First-principles data

At the DFT-r2SCAN level, monoclinic Na2CaMgF6 (P2_1/c, No. 14) shows an EFG Vzz (Na) of -0.82 ×10²¹ V/m², a sodium electric field gradient (EFG) asymmetry parameter of 0.58, a Na NQCC (absolute value) of 2.07 MHz, a highest nuclear quadrupole resonance frequency of sodium of 1.09 MHz, an EFG Vzz (Ca) of 1.32 ×10²¹ V/m² and a calcium electric field gradient (EFG) asymmetry parameter of 0.58.
At the DFT-r2SCAN level, rhombohedral BaAu4In2Al (R-3m, No. 166) shows a ρλ figure of merit along the worst transport axis of 60.6 ×10⁻¹⁶ Ω m².
According to DFT-r2SCAN, triclinic BiTiNbO6 (P1, No. 1) has a K/G of 1.97, a longitudinal wave velocity of 5.69 km s⁻¹, a transverse speed of sound of 3.13 km s⁻¹, an average sound velocity of 3.49 km s⁻¹, a Debye temperature θD of 437 K and a κL,min of 1.2 W m-1 K-1.
At the r²SCAN+SOC level, rhombohedral Ag3VS3Se (R3m, No. 160) shows a mean atomic volume of 27.3 Å3/atom.
According to DFT-r2SCAN, rhombohedral ordered Hf0.75Zr0.25O2 (R-3m, No. 166) (under 5 GPa) has a mean atomic volume of 10.5 Å3/atom.
According to DFT-r2SCAN, trigonal SrAg2S2 (P-3m1, No. 164) has a me* (∥ ab) of 0.22 m0 and a me* along c of 0.21 m0.
According to r²SCAN + SOC, n-type carriers in alpha-CaAlF5 has a thermopower S with 1e+18 carriers/cm³ at 300 K of -422 uV/K, a thermopower S with 1e+19 carriers/cm³ at 300 K of -230 uV/K and a thermopower S with 1e+20 carriers/cm³ at 300 K of -78 uV/K.
At the r²SCAN with HSE06 band edges level, a chromium-on-calcium substitution (CrCa) in orthorhombic SrCaSi (Pnma, No. 62) shows a ZPL energy for hole capture by the -1 charge state of 0.46 eV, a reorganisation energy λ for hole capture by a centre of charge -1 of 0.13 eV, an emission peak energy for radiative hole capture in charge state -1 of 0.34 eV and a photoluminescence linewidth at 300 K for recombination of a valence-band hole with the defect in charge state -1 of 0.19 eV.
At the r²SCAN+rVV10 level, Rb3CaHg2Br9 (P-3m1) shows an E above hull of 62 meV per atom, a cohesion energy of 2.75 eV/atom, a D_calc of 4.57 g/cm^3 and a formation energy per atom including spin-orbit coupling of -1.444 eV/atom.
At the r²SCAN+U level, a (20-1)-oriented monoclinic Ba2VO(PO4)2 surface (C2/c, No. 15) (outermost layer a half-occupied layer of Ba2O2, subsurface OP, 2 O, VO, 2 O, OP, Ba2O2 and OP) shows a γ_surf of 0.67 J m-2.
According to DFT-r2SCAN, orthorhombic La3Pd4Sn4 (Immm, No. 71) has a Re εr at 633 nm wavelength of -0.25 and an ε″(633 nm) of 18.
According to DFT (LDA), cubic ZrPt4Sn (F-43m, No. 216) has a mean atomic volume of 17.0 Å3/atom.
According to DFT-r2SCAN, tetragonal RbCuO (I4/mmm, No. 139) has an energy separation between the two highest valence bands of 0.32 eV.
At the r²SCAN and r²SCAN+rVV10 level, monoclinic Sr5CaTe6 (C2/m, No. 12) shows an electronic contribution to the dielectric constant of 5.46, an ionic permittivity of 5.02, an index of refraction of 2.34, a birefringence Δn of 0.001, a normal-incidence reflectivity from ε∞ of 0.160 and an electronic contribution to the polarizability of 62.0 Å³ per formula unit.
At the r²SCAN+U level, TaVO5 (P4/n) shows a static k value of 22.7.
At the DFT-HSE06 level, monoclinic Be4(P2S6)3 (C2/m, No. 12) shows a theoretical minimum vertical gap between the valence and conduction bands of 2.79 eV and a bandgap calculated with spin–orbit coupling (SOC) of 2.75 eV.